At the r2SCAN meta-GGA level, Cs2Hg(NO3)2 (C2/m) shows an electron effective mass along b of 1.3 mₑ, an electron effective mass in a direction tilted 6 degrees from the c axis of 2.0 mₑ and an electron eff. mass (6° off the (100) normal) of 2.5 mₑ.

At the r2SCAN+U+rVV10 level, hexagonal RbMnCl3 (P63/mmc) shows a m$_n$* parallel to the (001) plane of 6.7 mₑ.

At the r2SCAN+rVV10 level, TlLaP2Se6 (P21/c) shows a m$_e$* (5° from [100]) of 1.1 mₑ, an electron effective mass along b of 2.0 mₑ and an electron mass 5° off the ab-plane normal of 5.5 mₑ.

According to r2SCAN+rVV10, TiHSeCl (R3m) has a m$_n$* parallel to the (001) plane of 1.9 mₑ and a m$_e$*[001] of 1.2 mₑ.

According to r2SCAN meta-GGA, dolomite-type BaTi(BO3)2 (R-3) has a m$_n$* parallel to the (001) plane of 1.8 mₑ.

According to r2SCAN+rVV10, C$_7$H$_{11}$N$_3$O$_4$ (P2$_1$) has an electron effective mass along b of 9.1 mₑ and an effective mass of electrons normal to the (100) plane of 11 mₑ.

At the r2SCAN+rVV10 level, KC$_4$O$_3$SF$_9$ (P$\bar{1}$) shows a m$_e$* at 19° from [1$\bar{1}$0] of 1.9 mₑ, a m$_e$* (22° from [100]) of 2.5 mₑ and an electron mass 5° off the ab-plane normal of 6.0 mₑ.

At the r2SCAN+U level, RbSrUCl6 (P-31c) shows a m$_n$* parallel to the (001) plane of 17 mₑ.

According to r2SCAN meta-GGA, LiEuB$_3$S$_6$ (Cc) has an electron effective mass along b of 2.2 mₑ, a m$_e$* (12° from [100]) of 3.0 mₑ and an electron mass 12° off the ab-plane normal of 5.6 mₑ.

At the r2SCAN+rVV10 level, C$_{18}$H$_{15}$Cl$_3$N$_2$Zn (P$\bar{1}$) shows a m$_e$* at 6° from b of 36 mₑ and an electron eff. mass (10° off the (100) normal) of 40 mₑ.

At the r2SCAN+rVV10 level, KHIF (Cm) shows an electron eff. mass (11° off the (100) normal) of 0.31 mₑ, an electron effective mass along b of 0.36 mₑ and an electron effective mass in a direction tilted 11 degrees from the c axis of 0.43 mₑ.

According to r2SCAN+U, NiGa$_2$VO$_6$ (C2/c) has a m$_e$*[001] of 2.3 mₑ and an effective mass of electrons normal to the (100) plane of 49 mₑ.

According to r2SCAN meta-GGA, BaMoO$_4$ (barium molybdate(VI)) (C2/m) has an electron eff. mass (10° off the (100) normal) of 7.1 mₑ, an electron effective mass in a direction tilted 10 degrees from the c axis of 19 mₑ and an electron effective mass along b of 19 mₑ.

According to r2SCAN+U, NiPdO$_3$ (C2/c) has a m$_e$* (2° from [100]) of 1.4 mₑ, an electron effective mass along b of 1.6 mₑ and an electron mass 2° off the ab-plane normal of 4.0 mₑ.

At the r2SCAN+rVV10 level, Rb2Pm2HfTe6 (C2/m) shows an electron effective mass along b of 0.34 mₑ, an effective mass of electrons normal to the (100) plane of 0.75 mₑ and a m$_e$*[001] of 1.8 mₑ.

At the r2SCAN meta-GGA level, CaCrO4·H2O (Pbca) shows a m$_e$* along a of 9.8 mₑ, an electron effective mass along b of 12 mₑ and a m$_e$*[001] of 23 mₑ.

According to r2SCAN+rVV10, BaMnSnS4 (Fdd2) has a m$_e$*[001] of 2.8 mₑ, an electron effective mass along b of 6.2 mₑ and a m$_e$* along a of 7.4 mₑ.

At the r2SCAN meta-GGA level, BaC$_2$O$_4$ (barium ethanedioate) (P$\bar{1}$) shows a m$_e$* at 28° from [10$\bar{1}$] of 2.1 mₑ, a m$_e$* at 11° from [111] of 3.6 mₑ and a m$_e$* at 16° from the (010) plane normal of 21 mₑ.

According to r2SCAN meta-GGA, Th$_2$Se$_5$ (Pbcn) has a m$_e$* along a of 0.16 mₑ, a m$_e$*[001] of 0.16 mₑ and an electron effective mass along b of 4.0 mₑ.

At the r2SCAN meta-GGA level, Zr$_2$RuPtBi$_2$ (I$\bar{4}$2d) shows a m$_n$* parallel to the (001) plane of 0.28 mₑ and a m$_e$*[001] of 0.26 mₑ.

According to r2SCAN+rVV10, NaMgAuTe2 (P2/c) has an effective electron mass along c* of 0.33 mₑ, an electron effective mass along b of 0.77 mₑ and a m$_e$* along a of 0.93 mₑ.

At the r2SCAN+U level, Cs$_2$BaCo$_2$O$_6$ (C2/m) shows an electron effective mass along b of 2.7 mₑ and a m$_e$* along a of 44 mₑ.

At the r2SCAN+rVV10 level, CsPbYI$_6$ (P312) shows a m$_n$* parallel to the (001) plane of 3.2 mₑ and a m$_e$*[001] of 35 mₑ.

According to r2SCAN meta-GGA, FeP4 (C2/c) has a m$_e$* (11° from [100]) of 0.84 mₑ, an electron effective mass along b of 1.2 mₑ and an electron mass 11° off the ab-plane normal of 1.3 mₑ.

According to r2SCAN meta-GGA, Cs$_2$Sr(SeO$_3$)$_2$ (R$\bar{3}$m) has a m$_n$* parallel to the (001) plane of 1.6 mₑ and a m$_e$*[001] of 4.3 mₑ.

At the r2SCAN+rVV10 level, Sb4Se3S3 (Pmc21) shows a m$_e$* along a of 0.17 mₑ, an electron effective mass along b of 0.87 mₑ and a m$_e$*[001] of 6.8 mₑ.

According to r2SCAN+rVV10, C16H22O14P4Pr2 (P-1) has a m$_e$* at 8° from b of 0.92 mₑ and an electron eff. mass (11° off the (100) normal) of 1.8 mₑ.

At the r2SCAN+rVV10 level, C$_6$H$_4$BrNO$_3$ (P2$_1$/c) shows an electron eff. mass (22° off the (100) normal) of 1.3 mₑ, an electron effective mass along b of 6.3 mₑ and a m$_e$* at 8° from [10$\bar{1}$] of 22 mₑ.

At the r2SCAN+U level, CoInF5 (C2/c) shows an electron effective mass in a direction tilted 4 degrees from the c axis of 0.51 mₑ, an electron eff. mass (4° off the (100) normal) of 0.52 mₑ and an electron effective mass along b of 0.55 mₑ.

At the r2SCAN meta-GGA level, NaZnHP2O7 (P-1) shows a m$_e$* at 24° from [11$\bar{1}$] of 0.46 mₑ, a m$_e$* at 25° from [1$\bar{1}$1] of 0.48 mₑ and a m$_e$* at 14° from [1$\bar{1}$$\bar{1}$] of 0.54 mₑ.

According to r2SCAN meta-GGA, Na$_2$Al$_2$SnS$_6$ (C2/m) has an electron effective mass along b of 0.50 mₑ, an electron eff. mass (8° off the (100) normal) of 0.83 mₑ and an electron effective mass in a direction tilted 8 degrees from the c axis of 2.6 mₑ.

According to r2SCAN+rVV10, C$_2$H$_6$N$_4$S (P$\bar{1}$) has a m$_e$* at 18° from the (010) plane normal of 3.1 mₑ, a m$_e$* (16° from [100]) of 3.9 mₑ and an electron mass 2° off the ab-plane normal of 28 mₑ.